Computed values

r2SCAN+rVV10 predicts that NbP(001) deposited on PdSi(101) has a minimum distance across the interface d_min of 2.45 Å.
r²SCAN predicts that YNi12 (I4/mmm) has a slope of ln(magnetic moment) vs. ln(volume) of 1.23 and a bulk modulus of 180 GPa.
r²SCAN predicts that V5Mn4Co (P4/mmm) has a shear elastic modulus of 86.5 GPa, a Young's modulus of 204 GPa, a Poisson's ratio σ of 0.18, a crystal density of 6.88 g/cm³, a bulk modulus of 107 GPa and an elastic anisotropy index Aᵁ of 0.06.
HSE gives Tl2CrNpO8 (Cmmm) a theoretical direct band gap of 2.29 eV.